Calculated properties

Compound	Symmetry	Method	Result
tetragonal ZnB2GeN4	I-42m	PET-OMat-S (machine-learned potential)	unit cell volume 135.9 Å³; number of atoms in the cell 16
o'-P2O5	Pnma	r2SCAN	unit cell volume 328.4 Å³; number of formula units Z 4
bismuth telluride (Bi$_{2}$Te$_{3}$)	No. 166	PET-OMAD-S+D3(BJ) (machine-learned potential)	unit-cell volume (hexagonal axes, 15 atoms) 473.2 Å³
orthorhombic calcium chloride	No. 58	optB88-vdW	unit cell volume (6 atoms) 165.1 Å³; volume per atom 27.51 Å³
Cu2InAlSeS3	P1	r2SCAN	unit-cell volume 163.8 Å³; number of formula units Z 1
scandia (Sc$_{2}$O$_{3}$)	No. 167	r²SCAN+rVV10	volume of the conventional unit cell (hexagonal axes, 30 atoms) 348.0 Å³
Ni$_{3}$Ir$_{4}$	No. 139	PBEsol	volume of the conventional unit cell 176.2 Å³; number of atoms in the cell 14
rhombohedral CsIrS2	R-3m	r2SCAN	unit-cell volume (hexagonal axes, Z = 3) 310.8 Å³
Al$_{2}$ZrN$_{2}$	No. 12	BEEF-vdW	unit cell volume (Z = 2) 118.1 Å³
NaCdClBr$_{2}$	No. 11	r2SCAN	volume of the unit cell (Z = 2) 281.4 Å³
CdCo$_{2}$B$_{2}$O$_{7}$	No. 161	PBE+U	unit cell volume (hexagonal axes, 72 atoms) 1005 Å³; volume per atom 13.96 Å³
Ga$_{2}$Al$_{2}$P$_{3}$As	No. 156	PET-OMat-S (machine-learned potential)	conventional cell volume (8 atoms) 172.3 Å³
Ti2GeO6	I41/amd	HSEsol	unit-cell volume 389.9 Å³; number of atoms in the cell 36
neptunium monotelluride (NpTe)	No. 225	LDA	volume of the unit cell 220.6 Å³; number of formula units Z 4; volume per atom 27.58 Å³
MnP-type nickel monosilicide	-	PET-OMAD-S (machine-learned potential)	cell volume V 94.62 Å³; number of atoms in the cell 8; volume per atom 11.83 Å³
CsRbK$_{2}$Zn$_{2}$O$_{4}$	No. 38	PBEsol	unit cell volume 446.2 Å³; number of atoms in the cell 20